Computed values

[r²SCAN] ordered SrMg0.5Zn1.5 (Imm2, no. 44): density of electronic states at ε_F = 0.72 per eV per atom
[r²SCAN+U] Na2LiCoF6 (I4/m): splitting of the top two valence bands = 0.00 eV
[LDA] gold cobalt sulfide (AuCoS2) (R-3m, no. 166) (remark: doubtful: the gap is so narrow that the bands may be crossed or inverted): calculated band gap E_g = 0.10 eV
[HSE] m-ZrO2, nearest-neighbor Ca(Zr)–Ca(Zr) pair (remark: the host may rearrange around Ca_Zr–Ca_Zr(0); the host may rearrange around Ca_Zr–Ca_Zr(-1)): (0/-) CTL above the VBM = 0.82 eV, (0/-) CTL below the CBM = 4.39 eV
[r²SCAN] BaZn2V2O8 (R-3): n-type DOS effective mass = 17 m_0, 300 K effective density of conduction-band states N_C = 1.7e+21 cm⁻³, energy distance from the lowest conduction band to the next = 0.02 eV, effective mass of holes = 2.8 m_0, m_h* (DOS) = 7.4 m_0, effective valence band density of states (300 K) = 5e+20 cm⁻³
[r²SCAN] La2O2(CO3) (C2/c, no. 15): m_h* along b = 1.6 m_0, hole effective mass along [100] = 1.6 m_0, hole effective mass perpendicular to the ab plane = 8.4 m_0
[HSE] Cu2SiTe3 (P4_2/mnm, no. 136): calculated band gap E_g = 1.13 eV
[r²SCAN+rVV10] Rb2S3 (Cmc21): number of 4p electrons per rubidium atom in filled states = 6.0, band center ε_4p − E_VBM of occupied Rb states = -10.93 eV, number of 3p electrons per sulfur atom in filled states = 4.6, band center ε_3p − E_VBM of occupied S states = -2.79 eV
[r²SCAN] Er5NiPb3 intermetallic (P6_3/mcm, no. 193): absorption cross section per particle volume (C_abs/V) for a small sphere immersed in water, 400 to 700 nm = 15 μm²/μm³, absorption cross section per particle volume (C_abs/V) for a small sphere immersed in water, 700 to 1350 nm = 6.3 μm²/μm³
[r²SCAN] Hf2TiPd2Ni2Bi4 (Pm), at 8 GPa: cell volume per atom = 19.3 Å³/atom
[r²SCAN] Sc4MgC2S (P-6m2, no. 187): density of electronic states at ε_F = 0.31 per eV per atom
[r²SCAN] wadeite-type Rb2SnSi3O9, at 600 K: a-axis phonon thermal conductivity κ_ph = 1.4 W m-1 K-1, lattice thermal conductivity along the b axis = 1.4 W m-1 K-1, lattice part of the thermal conductivity along c = 1.7 W m-1 K-1
[r²SCAN+rVV10] radium copper plutonium selenide (Ra2Cu2PuSe5) (C2/m, no. 12): spacing between the uppermost valence band and the next one of like spin = 0.01 eV
[r²SCAN] terbium rhodium oxide (TbRhO3) (Pnma, no. 62), (001) surface, 2 O termination above O (remark: 4f levels left out): calculated surface gap = 0.54 eV
[r²SCAN] Mg3BN3 (P4/mmm, no. 123): S11 + S12 at 0 K = 3.60 1/TPa, compliance coefficient S13 (0 K) = -0.67 1/TPa, compliance coefficient S33 (0 K) = 3.84 1/TPa
[r²SCAN] La2MgZn6 intermetallic (P-3m1, no. 164): EFG tensor eigenvalue V_zz for La = -2.85 ×10²¹ V/m², asymmetry parameter η of the La EFG tensor = 0.00, magnitude of C_Q(La) = 14.2 MHz, max. NQR freq. (La) = 3.05 MHz, EFG tensor eigenvalue V_zz for Mg = 0.65 ×10²¹ V/m², asymmetry parameter η of the Mg EFG tensor = 0.00
[r²SCAN] Ni2Pd16B3 (C2/m), (001) surface: electron work function = 4.89 eV
[HSE06 + SOC] ytterbium indium selenide (YbIn2Se4) (Cccm, no. 66), electrons: 300 K Seebeck coefficient when doped to 1e+18 carriers per cubic centimeter = -522 μV/K, 300 K Seebeck coefficient when doped to 1e+19 carriers per cubic centimeter = -327 μV/K, 300 K Seebeck coefficient when doped to 1e+20 carriers per cubic centimeter = -153 μV/K, 300 K Seebeck coefficient when doped to 1e+21 carriers per cubic centimeter = -37 μV/K
[r²SCAN+U] Ag2Ni2PtO6 (C2/m): EFG tensor eigenvalue V_zz for Ag = 9.77 ×10²¹ V/m², asymmetry parameter η of the Ag EFG tensor = 0.24, EFG tensor eigenvalue V_zz for Ni = -0.29 ×10²¹ V/m², asymmetry parameter η of the Ni EFG tensor = 0.67, magnitude of C_Q(Ni) = 1.12 MHz, max. NQR freq. (Ni) = 0.601 MHz
[r²SCAN+rVV10] CaB2C6 (Amm2, no. 38): magnetization M = 0.00 μ_B/atom
[r²SCAN+U shifted to the HSE06 gap] sodium vanadium oxide (NaV2O4) (Pmc2_1, no. 26): calculated blueshift of the absorption onset from the bandgap = 0.06 eV, absorption threshold for vertical transitions at α = 10 μm⁻¹ = 1.68 eV, coefficient of direct absorption for 589 nm light = 44 per μm, theoretical maximum power conversion efficiency of a 0.5 μm thick solar cell from direct absorption = 30.2 %
[r²SCAN] Sr3Zn2Ga intermetallic (P4/mmm, no. 123): calculated band gap E_g = 0.00 eV
[r²SCAN] Na3Sc3ZrSe8 (R-3m): energy above the convex hull = 0.0 meV/atom, cohesive energy = 4.54 eV atom⁻¹, mass density = 4.21 g/cm³
[GGA-PBEsol] cobalt aluminum indium germanide (Co4AlIn2Ge) (Pmmm, no. 47), +4.5% biaxial strain in the (001) plane, other dimensions held: lowest Γ-point phonon frequency excluding acoustic modes (imaginary reported as negative) = 23.28 1/cm